DFT results

formula & space group & system & functional & remark & result & expt. \\
\hline
V3(P2S6)2 & C2 & - & HSE06 hybrid DFT & - & calculated least direct gap 0.94 eV & - \\
tetragonal Ni4Pd5 & I4/mmm, tetragonal & - & r2SCAN meta-GGA & - & resistivity times mean free path along worst axis 10.6 ×10⁻¹⁶ Ω m²; spin polarisation of current 51 % & - \\
cubic Fe13Ge3 & Pm-3m, cubic & - & r2SCAN meta-GGA & - & vibrational free energy (50 K) 37 meV/atom; vibrational free energy (100 K) 34 meV/atom; vibrational free energy (200 K) 20 meV/atom; vibrational free energy (298 K) -5 meV/atom; vibrational free energy (600 K) -124 meV/atom; vibrational free energy (1000 K) -341 meV/atom & - \\
monoclinic V3Ni9Cu2Zn2 & P21/m, monoclinic & - & r2SCAN meta-GGA & the magnetic order is undecided & largest atomic moment 0.33 μB; magnetisation 0.00 T; size of the spin polarisation at Fermi level 0.00 %; lead of parallel spins over the best other order -1 meV per magnetic atom & - \\
tetragonal LiBaAl3N4 & P42/m, tetragonal & - & an estimate of Ce³⁺'s light (r2SCAN+U ΔSCF and a learned potential's force constants, scaled to measurement) & - & estimated energy of Ce³⁺'s 5d-4f emission 2.07 eV & - \\
orthorhombic Ag2ZnSiS2Se2 & Fmm2, orthorhombic & - & r2SCAN+SOC & - & energy of formation -0.5 eV/atom & - \\
trigonal Ca2Pd12P7 & P-3, trigonal & - & r2SCAN meta-GGA & - & states at the Fermi level per eV per atom of its element (Ca 3d) 0.35; states at the Fermi level per eV per atom of its element (Pd 4d) 0.43; states at the Fermi level per eV per atom of its element (P 3p) 0.60 & - \\
trigonal In2As & P-3m1, trigonal & - & r2SCAN+rVV10 & - & band centre from the Fermi level (filled shells, As 4p) -2.99 eV & - \\
tetragonal NpCu4Al8 & I4/mmm, tetragonal & +1.5% isotropic strain within the (001) plane & r2SCAN meta-GGA & - & density of states within about 0.4 eV of the Fermi level 0.421 states/eV per atom; spin polarisation near the Fermi level 41.76 %; energy relative to the unstrained cell 5.481 meV/atom; mean in-plane stress, positive in tension 3.737 GPa & - \\
rhombohedral MgW3CN4 & R3m, rhombohedral & - & r2SCAN meta-GGA & - & shear modulus 236 GPa; Young's modulus 570 GPa & - \\
Ca2NiWO6 & C2/m & - & r2SCAN+U & - & mean spins with what they induce (Ni) 2 μB & - \\
Pd3Sn(111)/FeAl6(001) interface & - & - & r2SCAN+rVV10 & - & work of separation 3.06 J/m²; shortest distance across 2.40 Å; contact potential 0.10 eV & - \\
Sr3SbI3 & Pm-3m & - & r2SCAN+rVV10 & - & mean electron mass 0.43 m_e & - \\
tetragonal CoSi4 & I41/amd, tetragonal & - & a learned potential, on a structure that the potential relaxed and DFT didn't & - & volume by a learned potential, on a structure that it relaxed and DFT didn't 13.93 Å³ per atom; formation energy by a learned potential, on a structure that it relaxed and DFT didn't -0.084 eV per atom; energy above rivals by a learned potential, on a structure that it relaxed and DFT didn't 151 meV per atom & - \\
half-Heusler VCoGe & - & for T = 300 K & r2SCAN meta-GGA & - & frequency below which heat is carried in 100 nm grains (50%) 140 cm-1; frequency below which heat is carried in 100 nm grains (90%) 259 cm-1 & - \\
monoclinic C10H15NO & P21, monoclinic & - & r2SCAN+rVV10 & - & electrons per atom (filled shells, N 2p) 3.5; band centre from the valence band top (filled shells, N 2p) -4.14 eV & - \\
monoclinic BaMgSiS4 & P21/m, monoclinic & conduction electrons & HSE06+SOC & - & Seebeck coefficient at 600 K (doping 1e+18 per cm³) -702 μV/K; Seebeck coefficient at 600 K (doping 1e+19 per cm³) -504 μV/K; Seebeck coefficient at 600 K (doping 1e+20 per cm³) -308 μV/K; Seebeck coefficient at 600 K (doping 1e+21 per cm³) -125 μV/K & - \\
orthorhombic Y3Pt4Ge4 & Immm, orthorhombic & - & r2SCAN meta-GGA & - & plasma frequency 2.88 eV; rms Fermi velocity 4.16 ×10⁵ m/s; resistivity times mean free path 26.9 ×10⁻¹⁶ Ω m²; lowest plasma frequency 2.25 eV; highest plasma frequency 3.49 eV; resistivity times mean free path along best axis 20.4 ×10⁻¹⁶ Ω m² & - \\
rhombohedral ZnSnF6 & R-3, rhombohedral & - & HSE06 hybrid DFT & - & calculated band gap 6.4 eV & - \\
monoclinic FrAgSnCl2F4 & C2, monoclinic & +0.8% isotropic strain within the (001) plane & DFT (PBEsol) & - & calculated smallest direct gap 2.379 eV & - \\
monoclinic Tm2CuO4 & P21/c, monoclinic & - & r2SCAN+U & - & density 9.26 g/cm³; energy above competing phases 23 meV/atom & - \\
rhombohedral HfH2Se & R3m, rhombohedral & - & r2SCAN meta-GGA & - & shear modulus 76.1 GPa; Young's modulus 187 GPa; Poisson ratio 0.23; density 9.00 g/cm³; hydrostatic bulk modulus 113 GPa; universal anisotropy index 0.42 & - \\
orthorhombic BaCoN & Pnma, orthorhombic & - & HSE06 hybrid DFT & - & calculated least direct gap 0.70 eV & - \\
VCrB4 & I-4m2 & - & r2SCAN meta-GGA & - & energy of formation -0.5 eV/atom & - \\
tetragonal Sc4NbN5 & I4/m, tetragonal & double counting: following, bands: r2scan, kelvin: 600, wavelength: 633 & r2SCAN+DMFT at 600 K with no U on the anions & - & paramagnet's gap in DMFT's optics 0.0 eV; reflectance at 633 nm by DMFT 29 %; absorption coefficient at 633 nm by DMFT 27.7 per μm; weight of the conductivity under 0.5 eV by DMFT, as a share of the bands' 97 %; solar absorptance of a metal's flat surface by DMFT 51 %; daylight transmittance of a 10 nm film by DMFT 72 % & - \\
K2NiF4-type Rb2MgF4 & I4/mmm, tetragonal & - & r2SCAN meta-GGA & - & distance to the next valence band 0.00 eV & - \\
orthorhombic CaZnGeO4 & Pnma, orthorhombic & Co incorporated on the Zn sublattice (CoZn) & r2SCAN, against HSE06's band edges & - & defect's donor level, below the conduction-band bottom 2.54 eV; defect's deepest level, from the nearer band edge 1.90 eV & - \\
orthorhombic Sr2Si5N8 & Pmn21, orthorhombic & - & RPBE & - & calculated band gap 3.3 eV & optical gap = 4.4 eV (approximate, reflection spectrum) \\
monoclinic LiLaO2 & P21/c, monoclinic & conduction electrons & r2SCAN+SOC & - & Seebeck coefficient at 900 K (doping 1e+18 per cm³) -786 μV/K; Seebeck coefficient at 900 K (doping 1e+19 per cm³) -588 μV/K; Seebeck coefficient at 900 K (doping 1e+20 per cm³) -390 μV/K; Seebeck coefficient at 900 K (doping 1e+21 per cm³) -202 μV/K & - \\
orthorhombic C6H6ClN & Pnma, orthorhombic & - & HSE06 hybrid DFT & - & calculated least direct gap 3.60 eV; calculated band gap with spin-orbit coupling 3.60 eV & - \\
amorphous Zn0.42Ge0.25In0.17Al0.16O1.415 & - & - & r2SCAN+rVV10 & a learned potential made the glass & harmonic heat capacity (100 K) 0.214 J/(g K); harmonic heat capacity (150 K) 0.311 J/(g K); harmonic heat capacity (200 K) 0.386 J/(g K); harmonic heat capacity (250 K) 0.444 J/(g K); harmonic heat capacity (300 K) 0.488 J/(g K); harmonic heat capacity (400 K) 0.545 J/(g K) & - \\
monoclinic Ti4TaIr & C2/m, monoclinic & - & r2SCAN meta-GGA & metallic, and in good metals electrons carry most of the heat & bulk over shear modulus 2.45; longitudinal sound speed 5.13 km/s; transverse sound speed 2.64 km/s; mean sound speed 2.95 km/s; Debye temperature 347 K; minimum lattice thermal conductivity 0.90 W/(m K) & - \\